Computed values

Calculations on the cesium cobalt sulfide CsCoS2 (space group Immm) with PBEsol+DMFT yield a Sommerfeld coefficient γ of 21.760 mJ/(mol K²). Calculations on CrIr3 intermetallic (space group Pm-3m) with PBEsol+DMFT yield a Sommerfeld coefficient γ of 17.544 mJ/(mol K²). Calculations on the (001) surface of TaNb3O8 (space group Immm) (3.5 Å film) with PBEsol+DMFT yield a Sommerfeld coefficient γ of 43.58 mJ/(mol K²). With PBEsol+DMFT, we obtain for NiAg2Sn3 intermetallic (space group P3m1) a Sommerfeld coefficient γ of 8.496 mJ/(mol K²). With PBEsol+DMFT, we obtain for the lead titanium niobium oxide Pb2TiNbO6 (space group P4/mmm) (biaxially strained by +1% in the (001) plane) a Sommerfeld coefficient γ of 8.39 mJ/(mol K²). Calculations on MgTi intermetallic (space group P4/nmm) with PBEsol+DMFT yield a Sommerfeld coefficient γ of 4.056 mJ/(mol K²). With PBEsol+DMFT, we obtain for BaCoIrCu intermetallic (space group Cm) a Sommerfeld coefficient γ of 35.360 mJ/(mol K²). Calculations on Zr2CoZn (space group P4/mmm) with PBEsol+DMFT (remark: not the ground state; doubtful: differences from other cells or methods may come from unequal k-meshes, smearings or other settings) yield a Sommerfeld coefficient γ of 9.400 mJ/(mol K²).